| compound | symmetry | case | functional | BEEF-vdW ensemble spread in ΔE_ads(CO) [eV] |
|---|---|---|---|---|
| Mo2AlB2 | I-4m2 | (001) surface, slab: large | the study of adsorption in BEEF-vdW (on RPBE's structures) | 0.32 |